K2H4PN (Pm)
functional: r²SCAN
conventional cell volume (Z = 1): 144.6 Å³